With CHGNet 0.3.0 (machine-learned potential), we obtain for Hg2TeS (P4/mmm) (remark: doubtful: it relaxed to a cell whose proportions differ from the given one's by over 8%) a unit cell volume of 108.5 Å³, a number of formula units Z of 1 and a volume per atom of 27.12 Å³.